Calculations on a neutral vacant O site (VO) in monoclinic NiGeO2 (P21/c, No. 14) with r2SCAN+U yield a change of the net moment by a vacancy of 2 μB.

With r2SCAN+rVV10, we obtain for a neutral vacant Se site (VSe) in tetragonal AgCuCdSnSe4 (I-4, No. 82) a change of the net moment by a vacancy of 0.00 μB.

Calculations on a neutral vacant O site (VO) in triclinic Ag2CuAsO4 (P1, No. 1) with r²SCAN yield a change of the net moment by a vacancy of 0.00 μB.

Calculations on a neutral N vacancy in Al35VN36 (P3m1) with r²SCAN yield a change of the net moment by a vacancy of 1 μB.

With r²SCAN, we obtain for a neutral vacant O site (VO) in orthorhombic Rb3IrO5 (rubidium iridium oxide) (Cmcm, No. 63) a change of the net moment by a vacancy of 0.00 μB.

With r²SCAN, we obtain for a neutral Cd vacancy in Cs2Cd2O3 (P21/c) a change of the net moment by a vacancy of 0.00 μB.

With r2SCAN+rVV10, we obtain for a neutral N vacancy in La3MnN5 (I4/mcm) a change of the net moment by a vacancy of 2.99 μB.

With r²SCAN, we obtain for a neutral vacant S site (VS) in ZnSc2S4 thiospinel a change of the net moment by a vacancy of 0.00 μB.

With HSE, we obtain for a neutral vacant S site (VS) in tetragonal ordered Cd0.5Zn0.5S (P-4m2, No. 115) a change of the net moment by a vacancy of 0.00 μB.

With r²SCAN, we obtain for a neutral Ba vacancy in BaPtAl6 (P4/mmm) a change of the net moment by a vacancy of 0.00 μB.

With r²SCAN, we obtain for a neutral vacant Al site (VAl) in orthorhombic Sc6Al4N3 (scandium aluminum nitride) (Cmcm, No. 63) a change of the net moment by a vacancy of 0.00 μB.

With r²SCAN, we obtain for a neutral vacant Al site (VAl) in AlAs (aluminum arsenide) a change of the net moment by a vacancy of 2.97 μB.

Calculations on a neutral Zn vacancy in K2ZnSe2 (Ibam) with r2SCAN+rVV10 yield a change of the net moment by a vacancy of 0.00 μB.

Calculations on a neutral vacant Si site (VSi) in Sr-åkermanite (strontium magnesium disilicate) (P-421m, No. 113) with r²SCAN yield a change of the net moment by a vacancy of 0.00 μB.

With r2SCAN+U, we obtain for a neutral vacant O site (Va_O) in garnet-type Na3Sc2V3O12 a change of the net moment by a vacancy of 2 μB.

With r2SCAN+U, we obtain for a neutral vacant O site (Va_O) in trigonal Sr2VO3 (strontium vanadium oxide) (P-3m1, No. 164) a change of the net moment by a vacancy of 0.00 μB.